Computed values

formula  space group  theory  result
SrCu3Cr4O12  Im-3, #204  r2SCAN+U  distance to the convex hull 42 meV per atom; density of states at the Fermi energy 0.22 per eV per atom; bare Sommerfeld coefficient 10.4 mJ/(mol K²); mass density 5.84 g/cm3
Sc2Ti4Al3N3  C2/c, #15  DFT-r2SCAN  distance to the convex hull 9 meV per atom; cohesive energy per atom 5.63 eV atom⁻¹; density of states at the Fermi energy 0.41 per eV per atom; bare Sommerfeld coefficient 11.5 mJ/(mol K²); mass density 4.00 g/cm3
Pd14AuSb  Amm2, #38  DFT-r2SCAN  distance to the convex hull 47 meV per atom; cohesive energy per atom 4.05 eV atom⁻¹; density of states at the Fermi energy 1.18 per eV per atom; bare Sommerfeld coefficient 44.5 mJ/(mol K²); mass density 12.16 g/cm3; ΔHf (incl. SOC) -0.090 eV atom⁻¹
CaTi2Ga4  I4/mmm, #139  DFT-r2SCAN  distance to the convex hull 62 meV per atom; cohesive energy per atom 3.76 eV atom⁻¹; density of states at the Fermi energy 0.53 per eV per atom; bare Sommerfeld coefficient 8.82 mJ/(mol K²); mass density 5.49 g/cm3
TiAgAu  I4mm, #107  PBEsol+DMFT  linear specific heat coefficient γ 7.314 mJ/(mol K²)
Pr3WO6(BO3)  P63  DFT-r2SCAN  CV,m at 50 K 46 J/(mol K); CV,m at 100 K 115 J/(mol K); CV,m at 200 K 206 J/(mol K); CV,m at 298 K 256 J/(mol K); CV,m at 600 K 315 J/(mol K); CV,m at 1000 K 336 J/(mol K)
BaAlGeH  P3m1, #156  DFT-r2SCAN  CV,m at 50 K 26.4 J/(mol K); CV,m at 100 K 48.4 J/(mol K); CV,m at 200 K 66.4 J/(mol K); CV,m at 298 K 75.2 J/(mol K); CV,m at 600 K 89.2 J/(mol K); CV,m at 1000 K 95.2 J/(mol K)
Pt2Al3 with Au on 2 of 8 Pt sites  -  DFT-r2SCAN  volume change relative to the constituent elements 2.44 %; ΔHf -0.918 eV/atom; formation energy relative to competing phases 0.0066 eV/atom